First-principles data

GeSn3O8 (P2/m) / r2SCAN meta-GGA / cell volume 136.5 Å³ / number of formula units Z 1
NbAs (P-6m2) / GGA-PBE / cell volume (2 atoms) 35.53 Å³
4H-SiC (P6₃mc) / r2SCAN meta-GGA / cell volume 82.64 Å³ / number of formula units Z 4 / volume per atom 10.33 Å³
Ca2HoUO6 (R3) / r²SCAN+U / cell volume (hexagonal axes, 30 atoms) 437.4 Å³
Sn2CGe (Pm) / optB88-vdW / cell volume 169.0 Å³ / number of atoms in the cell 8
ZrTiN2 (R-3m) / DFT-LDA / cell volume (hexagonal axes) 124.1 Å³ / number of formula units Z 3
Na2Ti6O13 (C2/m) / revPBE+D3 / cell volume (Z = 2) 512.4 Å³
Ni₃Fe (P6₃/mmc) / HSE06 hybrid DFT / cell volume 89.75 Å³ / number of atoms in the cell 8 / volume per atom 11.22 Å³
CoAg (Cmmm) / EAM (force field) / cell volume (Z = 2) 57.20 Å³
PdPb₄ (Ccce) / PET-MAD-S 1.6 (machine-learned potential) / cell volume 559.9 Å³ / number of atoms in the cell 20 / volume per atom 28.00 Å³
clathrate-I Ba₄Au₃Ge₂₀ / RPBE / cell volume (54 atoms) 1362 Å³
Ag₂PdH₂ (I4/mmm) / GGA-PBEsol / cell volume 109.3 Å³ / number of atoms in the cell 10